compound, space group, method, result
lithium copper fluoride LiCu2F4, C2/m, r²SCAN, volume of the conventional unit cell (14 atoms) 156.4 Å³; volume per atom 11.17 Å³
BaFeSO6, P312, HSE, volume of the conventional unit cell 111.8 Å³; number of atoms in the cell 9; volume per atom 12.42 Å³